Compound; Symmetry; Method; Remark; Result
ordered PtGe0.5Si0.5; P21/m, No. 11; GGA-PBEsol; -; "cell volume 124.4 Å³; number of atoms in the cell 8; volume per atom 15.55 Å³"
Na4PtO4; I4/m, No. 87; GGA-PBE; -; "cell volume 248.7 Å³; number of formula units Z 2"
half-Heusler CePdBi; -; r2SCAN+rVV10; -; "cell volume 318.1 Å³; number of atoms in the cell 12"
SnTe; Cmcm, No. 63; rev-vdW-DF2; doubtful: it relaxed to a cell whose proportions differ from the given one's by over 8%; "cell volume 301.0 Å³; number of atoms in the cell 8"
Cr2AlC MAX phase; P63/mmc, No. 194; r²SCAN; -; "cell volume 90.16 Å³; number of atoms in the cell 8"
Sc2SnC MAX phase; -; r²SCAN; -; "cell volume 145.9 Å³; number of formula units Z 2"
NbAg7; Fm-3m, No. 225; HSE; -; "cell volume 570.5 Å³; number of atoms in the cell 32"
Co; Pm-3n; HSE12; -; "cell volume 95.74 Å³; number of atoms in the cell 8; volume per atom 11.97 Å³"
Zr2N; R-3m, No. 166; HISS; -; cell volume (hexagonal axes, Z = 3) 145.5 Å³
SnHfSi2O7; C2, No. 5; optPBE-vdW; -; cell volume (Z = 2) 286.9 Å³
Ti3VC2Ge2; P3m1, No. 156; GGA-PBEsol; -; "cell volume (Z = 1) 100.8 Å³; volume per atom 12.60 Å³"
inverse perovskite LiBaF3; -; r2SCAN0; -; "cell volume 62.15 Å³; number of atoms in the cell 5"
TiNiGe half-Heusler; -; GGA-PBEsol; -; cell volume (Z = 4) 174.9 Å³
Rb6AsBi; P-6m2, No. 187; SCAN+rVV10; -; "cell volume (Z = 1) 369.8 Å³; volume per atom 46.22 Å³"
La2RuAlO6; I4/m, No. 87; MACE-MPA-0 (machine-learned potential); -; "cell volume (20 atoms) 238.9 Å³; volume per atom 11.95 Å³"
FeAlO4; P21/c, No. 14; r²SCAN; -; "cell volume 106.9 Å³; number of formula units Z 2"
Ca2Pd; Pnma, No. 62; r²SCAN; -; "cell volume 325.3 Å³; number of atoms in the cell 12; volume per atom 27.11 Å³"
SnSi5N8; F-43m; PET-OMAD-S (machine-learned potential); -; "cell volume 508.9 Å³; number of formula units Z 4; volume per atom 9.088 Å³"
LiAuTe; F-43m; mBEEF; -; "cell volume 254.9 Å³; number of formula units Z 4"
NaCl-type CaSe; -; r²SCAN; -; cell volume (8 atoms) 208.8 Å³
Cs2UO4; Cmmm, No. 65; MS-PBEl; -; "cell volume 389.5 Å³; number of atoms in the cell 14"
BaSrFeBiO6; F-43m, No. 216; SevenNet-0 (machine-learned potential); not the ground state; "cell volume (40 atoms) 574.9 Å³; volume per atom 14.37 Å³"
Si3Cl4F4; P1, No. 1; r2SCAN+rVV10; -; "cell volume 244.3 Å³; number of atoms in the cell 11"
Mo2Zn3B2; Cmmm; r2SCAN+rVV10; -; "cell volume (Z = 2) 164.1 Å³; volume per atom 11.72 Å³"
Ba2ZrSnO6; Fm-3m, No. 225; BLYP; -; "cell volume 623.9 Å³; number of atoms in the cell 40; volume per atom 15.60 Å³"
Zn2SSe; R3m, No. 160; DFT-LDA; -; "cell volume (hexagonal axes) 241.8 Å³; number of formula units Z 3"
FeTiO3; P-1, No. 2; r2SCAN+U; -; cell volume (Z = 2) 106.2 Å³
Hf2InC MAX phase; P63/mmc; revPBE+D3; -; "cell volume 137.8 Å³; number of atoms in the cell 8"
PbGaNpCl6; P-31c, No. 163; r2SCAN+U; -; "cell volume (18 atoms) 586.4 Å³; volume per atom 32.58 Å³"
Hf3ZrAu4In2; Amm2, No. 38; r²SCAN; -; "cell volume 799.8 Å³; number of formula units Z 4"
Fe3Ga5O12; P21; r²SCAN; -; cell volume (Z = 2) 414.0 Å³
Tl2KVF6; Fm-3m; GGA-PBEsol; -; "cell volume 685.2 Å³; number of atoms in the cell 40; volume per atom 17.13 Å³"